{"compound": "YSiO", "space_group": "R-3m, #166", "method": "r²SCAN", "mean on-site interatomic force constant (IFC) for Y [N/m]": 193, "mean on-site interatomic force constant (IFC) for Si [N/m]": 173, "mean on-site interatomic force constant (IFC) for O [N/m]": 155}
{"compound": "KH2PO4", "space_group": "Fdd2", "method": "r²SCAN", "mean on-site interatomic force constant (IFC) for K [N/m]": 39, "mean on-site interatomic force constant (IFC) for H [N/m]": 170, "mean on-site interatomic force constant (IFC) for P [N/m]": 1047, "mean on-site interatomic force constant (IFC) for O [N/m]": 388}
{"compound": "ordered Mg0.75Zn0.25O", "space_group": "P4/mmm, #123", "method": "r²SCAN", "mean on-site interatomic force constant (IFC) for Mg [N/m]": 184, "mean on-site interatomic force constant (IFC) for Zn [N/m]": 155, "mean on-site interatomic force constant (IFC) for O [N/m]": 185}
{"compound": "Rb3Fe2S4", "space_group": "Pnma", "method": "r2SCAN+rVV10", "mean on-site interatomic force constant (IFC) for Rb [N/m]": 35, "mean on-site interatomic force constant (IFC) for Fe [N/m]": 159, "mean on-site interatomic force constant (IFC) for S [N/m]": 106}
{"compound": "K2LiAlH6", "space_group": "R-3m", "method": "r²SCAN", "mean on-site interatomic force constant (IFC) for K [N/m]": 41, "mean on-site interatomic force constant (IFC) for Li [N/m]": 46, "mean on-site interatomic force constant (IFC) for Al [N/m]": 235, "mean on-site interatomic force constant (IFC) for H [N/m]": 60}
{"compound": "Sr2LaIrO6", "space_group": "R-3", "method": "r²SCAN", "mean on-site interatomic force constant (IFC) for Sr [N/m]": 86, "mean on-site interatomic force constant (IFC) for La [N/m]": 198, "mean on-site interatomic force constant (IFC) for Ir [N/m]": 662, "mean on-site interatomic force constant (IFC) for O [N/m]": 146}
{"compound": "AuSc3O6", "space_group": "P-1, #2", "method": "r²SCAN", "mean on-site interatomic force constant (IFC) for Au [N/m]": 496, "mean on-site interatomic force constant (IFC) for Sc [N/m]": 223, "mean on-site interatomic force constant (IFC) for O [N/m]": 208}
{"compound": "FeCr2O4", "space_group": "I4_1/amd, #141", "method": "r2SCAN+U", "mean on-site interatomic force constant (IFC) for Fe [N/m]": 146, "mean on-site interatomic force constant (IFC) for Cr [N/m]": 382, "mean on-site interatomic force constant (IFC) for O [N/m]": 233}
{"compound": "CuAsTeO6", "space_group": "P-31c, #163", "method": "r²SCAN", "mean on-site interatomic force constant (IFC) for Cu [N/m]": 30, "mean on-site interatomic force constant (IFC) for As [N/m]": 492, "mean on-site interatomic force constant (IFC) for Te [N/m]": 649, "mean on-site interatomic force constant (IFC) for O [N/m]": 217}
{"compound": "Zr6O11", "space_group": "Pmm2, #25", "method": "r²SCAN", "mean on-site interatomic force constant (IFC) for Zr [N/m]": 294, "mean on-site interatomic force constant (IFC) for O [N/m]": 209}
{"compound": "PtS2", "space_group": "P6_3mc, #186", "method": "r2SCAN+rVV10", "mean on-site interatomic force constant (IFC) for Pt [N/m]": 356, "mean on-site interatomic force constant (IFC) for S [N/m]": 179}
{"compound": "BaY2Si3O10", "space_group": "P2_1/m, #11", "method": "r²SCAN", "mean on-site interatomic force constant (IFC) for Ba [N/m]": 87, "mean on-site interatomic force constant (IFC) for Y [N/m]": 251, "mean on-site interatomic force constant (IFC) for Si [N/m]": 735, "mean on-site interatomic force constant (IFC) for O [N/m]": 299}
{"compound": "BiWO4F", "space_group": "C2/m", "method": "r²SCAN", "mean on-site interatomic force constant (IFC) for Bi [N/m]": 187, "mean on-site interatomic force constant (IFC) for W [N/m]": 1071, "mean on-site interatomic force constant (IFC) for O [N/m]": 263, "mean on-site interatomic force constant (IFC) for F [N/m]": 81}
{"compound": "CoIn3", "space_group": "P4_2/mnm, #136", "method": "r²SCAN", "mean on-site interatomic force constant (IFC) for Co [N/m]": 129, "mean on-site interatomic force constant (IFC) for In [N/m]": 93}
{"compound": "KFe(HPO3)2", "space_group": "P6_3mc, #186", "method": "r2SCAN+U", "mean on-site interatomic force constant (IFC) for K [N/m]": 29, "mean on-site interatomic force constant (IFC) for Fe [N/m]": 253, "mean on-site interatomic force constant (IFC) for H [N/m]": 165, "mean on-site interatomic force constant (IFC) for P [N/m]": 964, "mean on-site interatomic force constant (IFC) for O [N/m]": 333}
{"compound": "Zn3BeTe4", "space_group": "P-43m", "method": "r2SCAN+rVV10", "mean on-site interatomic force constant (IFC) for Zn [N/m]": 93, "mean on-site interatomic force constant (IFC) for Be [N/m]": 88, "mean on-site interatomic force constant (IFC) for Te [N/m]": 131}
{"compound": "MgFeScO4", "space_group": "Imma, #74", "method": "r2SCAN+U", "mean on-site interatomic force constant (IFC) for Mg [N/m]": 174, "mean on-site interatomic force constant (IFC) for Fe [N/m]": 291, "mean on-site interatomic force constant (IFC) for Sc [N/m]": 280, "mean on-site interatomic force constant (IFC) for O [N/m]": 200}
{"compound": "SrMg", "space_group": "Pm-3m, #221", "method": "r²SCAN", "mean on-site interatomic force constant (IFC) for Sr [N/m]": 42, "mean on-site interatomic force constant (IFC) for Mg [N/m]": 28}
{"compound": "3C-SiC", "method": "r²SCAN", "mean on-site interatomic force constant (IFC) for Si [N/m]": 421, "mean on-site interatomic force constant (IFC) for C [N/m]": 406}
{"compound": "Mn2Hf3S8", "space_group": "C2/m, #12", "method": "r²SCAN", "mean on-site interatomic force constant (IFC) for Mn [N/m]": 80, "mean on-site interatomic force constant (IFC) for Hf [N/m]": 178, "mean on-site interatomic force constant (IFC) for S [N/m]": 128}
{"compound": "TlClO3", "space_group": "R3m, #160", "method": "r²SCAN", "mean on-site interatomic force constant (IFC) for Tl [N/m]": 24, "mean on-site interatomic force constant (IFC) for Cl [N/m]": 762, "mean on-site interatomic force constant (IFC) for O [N/m]": 252}
{"compound": "Sr2TeI2", "space_group": "P-3m1", "method": "r2SCAN+rVV10", "mean on-site interatomic force constant (IFC) for Sr [N/m]": 65, "mean on-site interatomic force constant (IFC) for Te [N/m]": 67, "mean on-site interatomic force constant (IFC) for I [N/m]": 42}
{"compound": "c-Zr3N4", "space_group": "I-43d", "method": "r²SCAN", "mean on-site interatomic force constant (IFC) for Zr [N/m]": 290, "mean on-site interatomic force constant (IFC) for N [N/m]": 212}
{"compound": "BaCu2O4", "space_group": "I4_1/a, #88", "method": "r²SCAN", "mean on-site interatomic force constant (IFC) for Ba [N/m]": 109, "mean on-site interatomic force constant (IFC) for Cu [N/m]": 380, "mean on-site interatomic force constant (IFC) for O [N/m]": 204}
{"compound": "Cs5GeAs3", "space_group": "Pnma, #62", "method": "r2SCAN+rVV10", "mean on-site interatomic force constant (IFC) for Cs [N/m]": 29, "mean on-site interatomic force constant (IFC) for Ge [N/m]": 165, "mean on-site interatomic force constant (IFC) for As [N/m]": 77}
{"compound": "K2SO3", "space_group": "P-3m1, #164", "method": "r²SCAN", "mean on-site interatomic force constant (IFC) for K [N/m]": 42, "mean on-site interatomic force constant (IFC) for S [N/m]": 742, "mean on-site interatomic force constant (IFC) for O [N/m]": 267}
{"compound": "MgAlON", "space_group": "Pca21", "method": "r²SCAN", "mean on-site interatomic force constant (IFC) for Mg [N/m]": 204, "mean on-site interatomic force constant (IFC) for Al [N/m]": 365, "mean on-site interatomic force constant (IFC) for O [N/m]": 222, "mean on-site interatomic force constant (IFC) for N [N/m]": 337}
{"compound": "alpha-PtO2", "space_group": "P-3m1, #164", "method": "r2SCAN+rVV10", "mean on-site interatomic force constant (IFC) for Pt [N/m]": 684, "mean on-site interatomic force constant (IFC) for O [N/m]": 286}
{"compound": "pyrite-type ZnSe2", "space_group": "Pa-3", "method": "r²SCAN", "mean on-site interatomic force constant (IFC) for Zn [N/m]": 47, "mean on-site interatomic force constant (IFC) for Se [N/m]": 123}
{"compound": "BaZnMnTe3", "space_group": "Cmcm, #63", "method": "r2SCAN+rVV10", "mean on-site interatomic force constant (IFC) for Ba [N/m]": 52, "mean on-site interatomic force constant (IFC) for Zn [N/m]": 80, "mean on-site interatomic force constant (IFC) for Mn [N/m]": 39, "mean on-site interatomic force constant (IFC) for Te [N/m]": 78}
{"compound": "La2BiNiO6", "space_group": "P21/c", "method": "r2SCAN+U", "mean on-site interatomic force constant (IFC) for La [N/m]": 157, "mean on-site interatomic force constant (IFC) for Bi [N/m]": 290, "mean on-site interatomic force constant (IFC) for Ni [N/m]": 166, "mean on-site interatomic force constant (IFC) for O [N/m]": 110}
{"compound": "CuSbTe2", "space_group": "Pnma, #62", "method": "r2SCAN+rVV10", "mean on-site interatomic force constant (IFC) for Cu [N/m]": 72, "mean on-site interatomic force constant (IFC) for Sb [N/m]": 81, "mean on-site interatomic force constant (IFC) for Te [N/m]": 107}